MACE-MPA-0 (machine-learned potential) gives Ge2 In1 (I4/mmm) (remark: doubtful: it relaxed to a cell whose proportions differ from the given one's by over 8%) a conventional cell volume of 134.2 Å³ and a number of atoms in the cell of 6. r²SCAN predicts that Au3 In1 K2 (Pmma) has a conventional cell volume of 331.1 Å³ and a number of atoms in the cell of 12. r²SCAN gives Al3 Ga1 In3 P7 (R3m) a conventional cell volume (hexagonal axes) of 949.3 Å³ and a number of atoms in the cell of 42. PET-OMAD-S (machine-learned potential) predicts that Ge2 P8 Si1 Sn1 Zn4 (Cm) has a conventional cell volume of 645.3 Å³ and a number of formula units Z of 2.